Computed values

crystal & space group & case & functional & result \\
\hline
IrGe$_2$ & Fm-3m & (1 1 1)-oriented surface & DFT-r2SCAN & work function 4.77 eV \\
Sc$_3$CrC$_3$ & Cmcm & - & DFT-r2SCAN & nearest neighbours (Cr–C) 1.80 Å; nearest neighbours (Sc–C) 2.26 Å \\
AgCo$_7$ & P4/mmm & - & SevenNet-l3i5 (machine-learned potential) & lowest optical phonon at the zone centre (negative if imaginary) 67.87 cm⁻¹ \\
Rb$_2$SnI$_6$ & Fm-3m & - & DFT-r2SCAN & energy of formation -1.01 eV/atom \\
BaSrScSbO$_6$ & F-43m & - & DFT-r2SCAN & mean electron mass 0.57 m_e \\
EuBi$_2$ & Cmcm & - & r2SCAN+rVV10 & plasma frequency 4.17 eV; rms Fermi velocity 6.82 ×10⁵ m/s; resistivity times mean free path 22.2 ×10⁻¹⁶ Ω m²; lowest plasma frequency 1.36 eV; highest plasma frequency 5.18 eV; resistivity times mean free path along best axis 13.7 ×10⁻¹⁶ Ω m² \\
L12 Mn$_3$Ge & - & (1 1 1)-oriented surface, top layer Mn$_3$Ge, then Mn$_3$Ge & DFT-r2SCAN & mean surface energy 1.33 J/m²; mean tensile surface stress averaged over directions 0.8 N/m \\
ScTiPdPt & F-43m & - & DFT-r2SCAN & states at Fermi level with spin-orbit coupling 1.02 per eV per atom \\
V$_6$AlZn & Pm-3 & - & DFT-PBEsol & lowest optical phonon at the zone centre (negative if imaginary) 37.35 cm⁻¹ \\
Mg$_3$CrN$_4$ & Pmn2$_1$ & 300 K & DFT-r2SCAN & cubic forces at classical thermal displacements percent of harmonic 14; four phonon percent of heat carrying phonons scattering 3; tunnelling percent of conductivity 1 \\
Hf$_2$TiIr$_3$BiSb$_2$ & I-4m2 & - & DFT-r2SCAN & bulk modulus 162 GPa \\
ZnMoN$_2$ & P6$_3$/mmc & - & DFT-r2SCAN & density 8.007 g/cm³; mean distance to the nearest neighbour 2.134 Å; lattice constant a 2.909 Å; lattice constant c 10.72 Å; mean distance from the Zn site to its 6 nearest neighbours 2.178 Å \\